Simulation summary

Q: What does r²SCAN give for Hg3Th (space group P63/mmc)?
A: The width of the photon-energy range with hyperbolic dispersion is 0.00 eV and the average interband ε₂ between 800 and 2500 nm is 53.

Task: estimate the r²SCAN+rVV10 result for Se3SiTe3Y8 (space group R-3m).
Answer: width of the photon-energy range with hyperbolic dispersion 0.00 eV and average interband ε₂ between 800 and 2500 nm 21

Q: What does r²SCAN give for LaYAg2 (space group P4/mmm)?
A: The width of the photon-energy range with hyperbolic dispersion is 0.00 eV and the average interband ε₂ between 800 and 2500 nm is 27.

Task: estimate the r²SCAN result for CaGe3 (space group R-3m).
Answer: width of the photon-energy range with hyperbolic dispersion 0.00 eV and average interband ε₂ between 800 and 2500 nm 60

Q: What does r²SCAN give for Au2La5Si2 (space group Cmce)?
A: The width of the photon-energy range with hyperbolic dispersion is 0.00 eV and the average interband ε₂ between 800 and 2500 nm is 38.

Task: estimate the r²SCAN result for Ag4CaGaIn2 (space group R-3m).
Answer: width of the photon-energy range with hyperbolic dispersion 0.00 eV and average interband ε₂ between 800 and 2500 nm 42

Q: What does r²SCAN+rVV10 give for BaPtSb (space group I41md)?
A: The width of the photon-energy range with hyperbolic dispersion is 0.00 eV and the average interband ε₂ between 800 and 2500 nm is 17.

Task: estimate the r²SCAN result for Al3CoSc2 (space group P63/mmc).
Answer: width of the photon-energy range with hyperbolic dispersion 0.00 eV and average interband ε₂ between 800 and 2500 nm 43

Q: What does r²SCAN give for GaIrSc2 (space group P4/mmm)?
A: The width of the photon-energy range with hyperbolic dispersion is 0.00 eV and the average interband ε₂ between 800 and 2500 nm is 26.

Task: estimate the r²SCAN result for PtSn4Y (space group Cmcm).
Answer: width of the photon-energy range with hyperbolic dispersion 0.00 eV and average interband ε₂ between 800 and 2500 nm 41

Q: What does r²SCAN+rVV10 give for Au2BiSn (space group Pmmn)?
A: The width of the photon-energy range with hyperbolic dispersion is 0.00 eV and the average interband ε₂ between 800 and 2500 nm is 49.

Task: estimate the r²SCAN result for Ni2PdAl2 (space group P4/mbm).
Answer: width of the photon-energy range with hyperbolic dispersion 0.00 eV and average interband ε₂ between 800 and 2500 nm 27

Q: What does r²SCAN give for Mg4Ni3Cu (space group P4/mmm)?
A: The width of the photon-energy range with hyperbolic dispersion is 0.00 eV and the average interband ε₂ between 800 and 2500 nm is 30.

Q: What does r²SCAN give for AgAuBaZn2 (space group Imm2)?
A: The width of the photon-energy range with hyperbolic dispersion is 0.00 eV and the average interband ε₂ between 800 and 2500 nm is 40.

Task: estimate the r²SCAN result for Ag2Al2Sr (space group I4/mmm).
Answer: width of the photon-energy range with hyperbolic dispersion 0.00 eV and average interband ε₂ between 800 and 2500 nm 23

Q: What does r²SCAN give for Ni2AuAl3 (space group P4/mmm)?
A: The width of the photon-energy range with hyperbolic dispersion is 0.00 eV and the average interband ε₂ between 800 and 2500 nm is 9.6.

Task: estimate the r²SCAN result for La2RhPt7P (space group Amm2).
Answer: width of the photon-energy range with hyperbolic dispersion 0.00 eV and average interband ε₂ between 800 and 2500 nm 41

Task: estimate the r²SCAN result for Ir2Mg8Ru (space group Immm).
Answer: width of the photon-energy range with hyperbolic dispersion 0.00 eV and average interband ε₂ between 800 and 2500 nm 33

Task: estimate the r²SCAN result for MgRh2Zn2 (space group P4/mbm).
Answer: width of the photon-energy range with hyperbolic dispersion 0.00 eV and average interband ε₂ between 800 and 2500 nm 41

Task: estimate the r²SCAN result for Cu3NiY (space group Cmcm).
Answer: width of the photon-energy range with hyperbolic dispersion 0.00 eV and average interband ε₂ between 800 and 2500 nm 36

Task: estimate the r²SCAN result for Ba4In5SnSr (space group P-6m2).
Answer: width of the photon-energy range with hyperbolic dispersion 0.00 eV and average interband ε₂ between 800 and 2500 nm 25

Q: What does r²SCAN give for Ni4YZn8 (space group I4/mmm)?
A: The width of the photon-energy range with hyperbolic dispersion is 0.00 eV and the average interband ε₂ between 800 and 2500 nm is 30.

Task: estimate the r²SCAN result for Al4Ni2PdRu (space group R-3m).
Answer: width of the photon-energy range with hyperbolic dispersion 0.00 eV and average interband ε₂ between 800 and 2500 nm 33

Task: estimate the r²SCAN result for Ca2MgPt2Sn3 (space group Cm).
Answer: width of the photon-energy range with hyperbolic dispersion 0.00 eV and average interband ε₂ between 800 and 2500 nm 27

Task: estimate the r²SCAN result for In5Rh (space group Pmma).
Answer: width of the photon-energy range with hyperbolic dispersion 0.00 eV and average interband ε₂ between 800 and 2500 nm 52

Task: estimate the r²SCAN result for AlNi7Si2 (space group I4/mmm).
Answer: width of the photon-energy range with hyperbolic dispersion 0.00 eV and average interband ε₂ between 800 and 2500 nm 55

Task: estimate the r²SCAN result for Sb2Sc6W (space group P-62m).
Answer: width of the photon-energy range with hyperbolic dispersion 0.00 eV and average interband ε₂ between 800 and 2500 nm 27

Task: estimate the r²SCAN result for Ca3N3Rh (space group Cmcm).
Answer: width of the photon-energy range with hyperbolic dispersion 0.14 eV and average interband ε₂ between 800 and 2500 nm 2.8

Q: What does r²SCAN give for CuIn3La3Pd2 (space group P-62m)?
A: The width of the photon-energy range with hyperbolic dispersion is 0.00 eV and the average interband ε₂ between 800 and 2500 nm is 34.

Q: What does r²SCAN give for MgCu6Ga6 (space group Immm)?
A: The width of the photon-energy range with hyperbolic dispersion is 0.00 eV and the average interband ε₂ between 800 and 2500 nm is 67.

Task: estimate the r²SCAN result for Mg2Pt2RhSc5 (space group P4/mbm).
Answer: width of the photon-energy range with hyperbolic dispersion 0.00 eV and average interband ε₂ between 800 and 2500 nm 40

Task: estimate the r²SCAN result for Ag4AuMg5 (space group P4/mmm).
Answer: width of the photon-energy range with hyperbolic dispersion 0.00 eV and average interband ε₂ between 800 and 2500 nm 17